Crystal & Space group & Functional & Unit cell volume (6 atoms) [Å³] \\
\hline
NpTe2 & P4/nmm & PBEsol & 163.6 \\